r²SCAN+rVV10 gives Pt3CTe (space group R-3) a cell volume (hexagonal axes) of 507.3 Å³, a number of formula units Z of 6 and a volume per atom of 16.91 Å³. LAK gives calcite CaCO3 (space group No. 167) a conventional cell volume (hexagonal axes) of 369.0 Å³, a number of atoms in the cell of 30 and a volume per atom of 12.30 Å³. PET-MAD-S 1.6 (machine-learned potential) gives B2 NaCl (space group No. 221) a unit cell volume (2 atoms) of 41.24 Å³. r²SCAN+rVV10 gives Cr3SeCl7 (space group P3m1) a volume of the conventional unit cell of 242.2 Å³ and a number of formula units Z of 1. PBE predicts that CsAlSi (space group No. 129) has a cell volume (Z = 2) of 223.6 Å³ and a volume per atom of 37.26 Å³. r2SCAN gives Ag8Cd16PtAl7O32 (space group No. 8) a conventional cell volume of 1783 Å³, a number of formula units Z of 2 and a volume per atom of 13.93 Å³. LDA gives KAlZr2O6 (space group Amm2) a unit cell volume of 348.6 Å³ and a number of atoms in the cell of 20. PET-OMAD-S (machine-learned potential) predicts that Ti2MoAl (space group No. 123) has a cell volume of 62.67 Å³ and a number of formula units Z of 1. PBEsol gives Ba2IrAuIn4 (space group No. 38) a unit cell volume (16 atoms) of 422.0 Å³ and a volume per atom of 26.38 Å³. PBE gives Co2Ge (space group No. 62) a unit cell volume (12 atoms) of 139.4 Å³. r²SCAN+rVV10 predicts that Ta3SiBi2 (space group Cmce) has a unit cell volume of 1056 Å³ and a number of formula units Z of 8. PBE predicts that LiSrLaSn3O9 (space group No. 156) has a cell volume (15 atoms) of 205.7 Å³. r2SCAN predicts that Na3Tm3ZrS8 (space group R-3m) has a conventional cell volume (hexagonal axes) of 1035 Å³ and a number of atoms in the cell of 45. TPSS gives PtAlSn (space group No. 216) a cell volume of 236.7 Å³ and a number of formula units Z of 4. r2SCAN predicts that Ta3FeCo8 (space group C2/m) has a unit cell volume of 287.3 Å³, a number of atoms in the cell of 24 and a volume per atom of 11.97 Å³. MACE-MPA-0 (machine-learned potential) predicts that In2O (space group No. 224) has a unit-cell volume of 133.3 Å³ and a number of atoms in the cell of 6. LDA gives ZnGeAs2 (space group No. 115) a volume of the conventional unit cell of 86.92 Å³ and a number of formula units Z of 1. N12 predicts that Cd2Hg2ZnSe5 (space group No. 119) has a conventional cell volume (20 atoms) of 552.7 Å³ and a volume per atom of 27.64 Å³. PBE predicts that TbFeH3 (space group No. 221) has a volume of the unit cell of 44.70 Å³, a number of formula units Z of 1 and a volume per atom of 8.940 Å³. PBEsol gives AgCu (space group No. 166) a unit cell volume (hexagonal axes, Z = 3) of 85.08 Å³ and a volume per atom of 14.18 Å³. PBEsol gives CaSnWO6 (space group No. 149) a unit-cell volume of 119.7 Å³ and a number of formula units Z of 1. MACE-MPA-0+D3(BJ) (machine-learned potential) gives YCuS2 (space group No. 166) a volume of the unit cell (hexagonal axes) of 300.8 Å³, a number of atoms in the cell of 12 and a volume per atom of 25.07 Å³. r2SCAN gives D022 VAl3 (space group I4/mmm) a unit cell volume (8 atoms) of 115.9 Å³. r2SCAN gives L12 MnZn3 (space group Pm-3m) (remark: not the ground state; doubtful) a volume of the conventional unit cell (4 atoms) of 55.39 Å³. r2SCAN gives Si5C2Ge2Sn (space group No. 160) a unit cell volume (hexagonal axes, 30 atoms) of 526.2 Å³ and a volume per atom of 17.54 Å³. LDA gives CuAu-I-type GaAs0.5Sb0.5 a cell volume V of 99.66 Å³, a number of atoms in the cell of 4 and a volume per atom of 24.91 Å³. r²SCAN+SOC predicts that In2Ga2SbAs3 (space group Cm) has a unit cell volume (16 atoms) of 432.2 Å³ and a volume per atom of 27.01 Å³. RPBE predicts that face-centered cubic Pb has a volume of the conventional unit cell (4 atoms) of 135.1 Å³ and a volume per atom of 33.76 Å³. MACE-MPA-0 (machine-learned potential) predicts that CoAg2Al (space group No. 156) has a cell volume V (4 atoms) of 61.54 Å³. PET-OMat-S (machine-learned potential) gives Sn2SiGe3 (space group No. 44) a volume of the unit cell (Z = 2) of 326.7 Å³ and a volume per atom of 27.23 Å³. r2SCAN gives Y6PdAu5 (space group Cmmm) a volume of the unit cell of 547.0 Å³ and a number of formula units Z of 2. PET-OMat-S (machine-learned potential) predicts that TaPt (space group No. 63) has a unit cell volume of 134.7 Å³, a number of atoms in the cell of 8 and a volume per atom of 16.83 Å³.